Computed values

1. orthorhombic Ba1 In1 Pt1 Sn2 [Imm2, No. 44]: DFT-r2SCAN stiffness coefficient c44 24.5 GPa, stiffness coefficient c55 28.6 GPa, stiffness coefficient c66 29.8 GPa
2. hexagonal Ba1 Pd1 Sb1 [P-6m2, No. 187]: r²SCAN+rVV10 stiffness coefficient c11 105 GPa, stiffness coefficient c12 71.0 GPa, stiffness coefficient c13 32.0 GPa, stiffness coefficient c33 72.9 GPa, stiffness coefficient c44 23.7 GPa
3. Zn2SiO4 [I-42d]: DFT-r2SCAN stiffness coefficient c11 186 GPa, stiffness coefficient c12 131 GPa, stiffness coefficient c13 131 GPa, stiffness coefficient c33 193 GPa, stiffness coefficient c44 71.7 GPa, stiffness coefficient c66 51.3 GPa
4. monoclinic Ga3 Ir1 La2 [Cm, No. 8]: DFT-r2SCAN stiffness coefficient c46 12.3 GPa